Q: What does DFT (PBEsol) give for titanium (Ti) [Fm-3m]?
A: The unit cell volume (4 atoms) is 66.52 Å³.

Q: What does rev-vdW-DF2 give for Hf3PtS6Se2 [C2/m]?
A: The unit cell volume (Z = 2) is 520.6 Å³.

Q: What does r2SCAN+rVV10 give for Tl5SbSe4Cl2 [Amm2]?
A: The unit cell volume is 767.3 Å³ and the number of atoms in the cell is 24.

Q: What does DFT (PBEsol) give for LiFeSn [P4/nmm]?
A: The unit cell volume is 97.86 Å³, the number of atoms in the cell is 6 and the volume per atom is 16.31 Å³.

Q: What does r2SCAN+U+rVV10 give for ZnFeOCl3 [Pmmn]?
A: The unit cell volume is 238.0 Å³, the number of atoms in the cell is 12 and the volume per atom is 19.83 Å³.

Task: estimate the r2SCAN+U result for LiEuNiF6 [P-31c].
Answer: unit cell volume 224.8 Å³ and number of formula units Z 2

Task: estimate the r2SCAN+SOC result for TiRh5 [Cmmm].
Answer: unit cell volume 166.8 Å³ and number of atoms in the cell 12

Q: What does AM05 give for LuTiAl6 [P4/mmm]?
A: The unit cell volume is 132.6 Å³, the number of formula units Z is 1 and the volume per atom is 16.58 Å³.

Task: estimate the r2SCAN meta-GGA result for YGa2 [P6/mmm].
Answer: unit cell volume 62.46 Å³ and number of formula units Z 1

Q: What does DFT-LDA give for aluminum niobate (AlNbO4) [Pnc2]?
A: The unit cell volume is 117.8 Å³, the number of formula units Z is 2 and the volume per atom is 9.819 Å³.

Q: What does r2SCAN+D4 give for chromia (Cr2O3) [R-3c]?
A: The unit cell volume (hexagonal axes, Z = 6) is 286.2 Å³.

Q: What does DFT (PBEsol) give for CoZnSi2As2 [R3m]?
A: The unit cell volume (hexagonal axes) is 287.4 Å³ and the number of formula units Z is 3.